{"formula": "LaAc3Ni", "sg": "Pm-3m", "xc": "r²SCAN", "unit cell volume (5 atoms) [Å³]": 199.0}
{"formula": "CsS3Cl", "sg": "R3m", "xc": "AM05", "unit cell volume (hexagonal axes, 15 atoms) [Å³]": 609.6}
{"formula": "Ca3VO4", "sg": "R-3m", "xc": "r²SCAN+U", "unit cell volume (hexagonal axes) [Å³]": 303.6, "number of formula units Z": 3}
{"formula": "BiI2", "sg": "C2/m", "xc": "r²SCAN+D3(BJ)", "unit cell volume [Å³]": 501.3, "number of atoms in the cell": 12}